DFT results

Compound & Space group & Functional & Remark & Result \\
\hline
TbFe10Ge2 & P4/nmm & GGA-PBE & - & cell volume 342.4 Å³; number of atoms in the cell 26 \\
GaAl2N3 & I-4m2 & HSE & - & unit cell volume 128.6 Å³; number of formula units Z 2 \\
orthorhombic HfW$_3$N$_4$ (hafnium tungsten nitride) & Cmmm & vdW-DF-C09 & - & cell volume (Z = 2) 167.3 Å³ \\
YSc2SiC & P4/mmm & MACE-MPA-0 (machine-learned potential) & - & volume of the conventional unit cell (Z = 1) 94.35 Å³; volume per atom 18.87 Å³ \\
tetragonal intermetallic Mg$_2$ZrSc$_5$Ru$_4$ & I4/mmm & GGA-PBEsol & - & unit-cell volume (24 atoms) 444.1 Å³ \\
rhombohedral intermetallic AuAg & R-3m & PET-OMat-S (machine-learned potential) & - & cell volume (hexagonal axes, Z = 3) 107.0 Å³ \\
orthorhombic intermetallic V$_5$Fe$_2$Ru & Cmmm & r²SCAN & doubtful: the cells may be in different spin or electronic states, so their differences needn't come from the stated change & unit cell volume 205.5 Å³; number of atoms in the cell 16; volume per atom 12.84 Å³ \\
orthorhombic Ca$_2$Pd$_2$Ge (calcium palladium germanide) & Fdd2 & r²SCAN & - & unit cell volume 857.2 Å³; number of atoms in the cell 40 \\
orthorhombic Cu$_2$RhO$_2$F & Pnma & r²SCAN & - & unit cell volume (Z = 4) 295.7 Å³ \\
Ag & Fm-3m & RPBE & - & cell volume 75.86 Å³; number of atoms in the cell 4 \\
trigonal Hf$_2$S$_3$Se & P3m1 & DFT-LDA & - & conventional cell volume (6 atoms) 127.9 Å³ \\
tetragonal Ir$_4$Si$_5$ (iridium silicide) & P-4c2 & r²SCAN & - & cell volume V 535.0 Å³; number of atoms in the cell 36 \\
Sr4P3N & Cm & PET-OMAD-S (machine-learned potential) & - & unit cell volume (Z = 2) 478.6 Å³ \\
tetragonal intermetallic MnFe$_3$Al$_8$ & P4$_2$/mnm & GGA-PBEsol & - & unit cell volume (Z = 4) 604.8 Å³ \\
AgCuGa2SeSTe2 & P1 & r²SCAN & - & volume of the unit cell (Z = 1) 200.9 Å³; volume per atom 25.11 Å³ \\
rhombohedral CsGeCl3 & R3m & HSE & - & unit cell volume (hexagonal axes) 507.9 Å³; number of atoms in the cell 15 \\